Computed values

When WMoN2 (P-6m2) (on the lattice of NbMoN2) is calculated with PBEsol+DMFT, the electronic heat capacity coefficient γ is 5.956 mJ/(mol K²).
When monoclinic BiAuO2 (P2_1/m, No. 11) is calculated with r2SCAN+rVV10, the vibrational entropy (50 K) is 20.0 J/(mol K), the vibrational entropy (100 K) is 48.0 J/(mol K), the vibrational entropy (200 K) is 91.6 J/(mol K), the vibrational entropy (298 K) is 123.2 J/(mol K), the vibrational entropy (600 K) is 187.2 J/(mol K) and the vibrational entropy (1000 K) is 236.8 J/(mol K).
We ran PBEsol+DMFT on SmCoSi (P4/nmm) and found that its electronic heat capacity coefficient γ is 7.638 mJ/(mol K²).
When trigonal Ru2Co5Ni3 (P3m1, No. 156) is calculated with PBEsol+DMFT, the electronic heat capacity coefficient γ is 133.0 mJ/(mol K²).
We ran DFT-r2SCAN on tetragonal Ti2TaRh (P4/mmm, No. 123) and found that its energy above hull is 43 meV/atom, its cohesive energy is 6.15 eV/atom, its states at Fermi level is 0.85 per eV per atom, its unenhanced Sommerfeld coefficient is 8.04 mJ/(mol K²), its density is 9.85 g/cm³ and its formation energy with spin-orbit coupling is -0.463 eV/atom.
When tetragonal TaPd (P4/nmm, No. 129) is calculated with PBEsol+DMFT, the electronic heat capacity coefficient γ is 2.320 mJ/(mol K²).
When tetragonal Zr2Si2SeS (P4mm, No. 99) is calculated with DFT-r2SCAN, the energy above hull is 10 meV/atom, the cohesive energy is 5.64 eV/atom, the states at Fermi level is 0.10 per eV per atom, the unenhanced Sommerfeld coefficient is 1.38 mJ/(mol K²) and the density is 5.40 g/cm³.
When tetragonal Ba2YAg3Bi4 (P-4m2, No. 115) is calculated with r2SCAN+rVV10, the energy above hull is 107 meV/atom, the cohesive energy is 3.45 eV/atom, the states at Fermi level is 0.40 per eV per atom, the unenhanced Sommerfeld coefficient is 9.5 mJ/(mol K²), the density is 8.24 g/cm³ and the formation energy with spin-orbit coupling is -0.585 eV/atom.
We ran DFT-r2SCAN on trigonal SrMgZn2In2 (P-3m1, No. 164) and found that its energy above hull is 96 meV/atom, its cohesive energy is 2.17 eV/atom, its states at Fermi level is 0.32 per eV per atom, its unenhanced Sommerfeld coefficient is 4.50 mJ/(mol K²) and its density is 5.52 g/cm³.
When orthorhombic Ni(NO3)3 (Ima2, No. 46) is calculated with r2SCAN+U, the vibrational entropy (50 K) is 31 J/(mol K), the vibrational entropy (100 K) is 87 J/(mol K), the vibrational entropy (200 K) is 181 J/(mol K), the vibrational entropy (298 K) is 252 J/(mol K), the vibrational entropy (600 K) is 416 J/(mol K) and the vibrational entropy (1000 K) is 562 J/(mol K).
When HfNb2Ge2 (P4/mbm) is calculated with DFT-r2SCAN, the energy above hull is 47 meV/atom, the cohesive energy is 6.01 eV/atom, the states at Fermi level is 0.23 per eV per atom, the unenhanced Sommerfeld coefficient is 2.75 mJ/(mol K²), the density is 9.81 g/cm³ and the formation energy with spin-orbit coupling is -0.619 eV/atom.
When tetragonal RbAuO (I4/mmm, No. 139) is calculated with DFT-r2SCAN, the isochoric heat capacity (50 K) is 33.3 J/(mol K), the isochoric heat capacity (100 K) is 48.3 J/(mol K), the isochoric heat capacity (200 K) is 60.6 J/(mol K), the isochoric heat capacity (298 K) is 66.6 J/(mol K), the isochoric heat capacity (600 K) is 72.3 J/(mol K) and the isochoric heat capacity (1000 K) is 73.8 J/(mol K).
We ran DFT-r2SCAN on orthorhombic Ir2ZrGe (Cmcm, No. 63) and found that its energy above hull is 97 meV/atom, its cohesive energy is 6.70 eV/atom, its states at Fermi level is 0.62 per eV per atom, its unenhanced Sommerfeld coefficient is 5.84 mJ/(mol K²), its density is 14.03 g/cm³ and its formation energy with spin-orbit coupling is -0.731 eV/atom.
We ran DFT-r2SCAN on Co3Sn2 with 4 of 12 Co atoms replaced by Au (remark: it fails the test of stability) and found that its volume change on forming from the elements is -8.74 %, its heat of formation is 0.0110 eV/atom and its energy above competing phases is 0.11 eV/atom.
When hexagonal YIrSn (P-62m, No. 189) is calculated with DFT-r2SCAN, the energy above hull is 0.0 meV/atom, the cohesive energy is 5.75 eV/atom, the states at Fermi level is 0.67 per eV per atom, the unenhanced Sommerfeld coefficient is 4.71 mJ/(mol K²), the density is 10.5 g/cm³ and the formation energy with spin-orbit coupling is -0.900 eV/atom.
When tetragonal Ti12CoIn3 (P4/mmm, No. 123) is calculated with DFT-r2SCAN, the energy above hull is 52 meV/atom, the cohesive energy is 4.41 eV/atom, the states at Fermi level is 0.74 per eV per atom, the unenhanced Sommerfeld coefficient is 27.8 mJ/(mol K²) and the density is 5.67 g/cm³.
We ran r2SCAN+rVV10 on tetragonal Mg2SnSiAs4 (I-4, No. 82) and found that its isochoric heat capacity (50 K) is 53.6 J/(mol K), its isochoric heat capacity (100 K) is 108.8 J/(mol K), its isochoric heat capacity (200 K) is 163.2 J/(mol K), its isochoric heat capacity (298 K) is 181.6 J/(mol K), its isochoric heat capacity (600 K) is 194.4 J/(mol K) and its isochoric heat capacity (1000 K) is 197.6 J/(mol K).
When orthorhombic La2NiSb (Pnma, No. 62) (-2% [001] uniaxial strain) is calculated with PBEsol+DMFT, the electronic heat capacity coefficient γ is 9.432 mJ/(mol K²).
When cubic YHfRhIr (F-43m, No. 216) is calculated with DFT-r2SCAN, the energy above hull is 87 meV/atom, the cohesive energy is 6.64 eV/atom, the states at Fermi level is 0.60 per eV per atom, the unenhanced Sommerfeld coefficient is 5.64 mJ/(mol K²), the density is 12.61 g/cm³ and the formation energy with spin-orbit coupling is -0.872 eV/atom.
We ran DFT-r2SCAN on hexagonal Mg14ZrCu (P-6m2, No. 187) and found that its energy above hull is 62 meV/atom, its cohesive energy is 2.06 eV/atom, its states at Fermi level is 0.39 per eV per atom, its unenhanced Sommerfeld coefficient is 14.6 mJ/(mol K²) and its density is 2.39 g/cm³.
We ran r2SCAN+U on tetragonal BaCaMn2O5 (P4/mmm, No. 123) and found that its vibrational entropy (50 K) is 9.0 J/(mol K), its vibrational entropy (100 K) is 39.6 J/(mol K), its vibrational entropy (200 K) is 117.0 J/(mol K), its vibrational entropy (298 K) is 183.6 J/(mol K), its vibrational entropy (600 K) is 323.1 J/(mol K) and its vibrational entropy (1000 K) is 433.8 J/(mol K).
When tetragonal K4Li4Se3S (I4mm, No. 107) is calculated with PET-OMAD-S (machine-learned potential), the mean linear thermal expansion coefficient at 300 K is 27.99 10⁻⁶/K, the mean Grüneisen parameter at 300 K is 1.280, the heat capacity at constant pressure at 300 K is 285.6 J/(mol K) and the entropy at 298.15 K is 400.4 J/(mol K).
We ran r2SCAN+rVV10 on trigonal CsKHg2SbAs (P3m1, No. 156) and found that its energy above hull is 22 meV/atom, its cohesive energy is 1.95 eV/atom, its states at Fermi level is 0.07 per eV per atom, its unenhanced Sommerfeld coefficient is 1.02 mJ/(mol K²), its density is 6.27 g/cm³ and its formation energy with spin-orbit coupling is -0.467 eV/atom.
We ran DFT-r2SCAN on trigonal LiPt2CdGa2 (P-3m1, No. 164) and found that its energy above hull is 10 meV/atom, its cohesive energy is 3.91 eV/atom, its states at Fermi level is 0.27 per eV per atom, its unenhanced Sommerfeld coefficient is 3.90 mJ/(mol K²), its density is 11.44 g/cm³ and its formation energy with spin-orbit coupling is -0.599 eV/atom.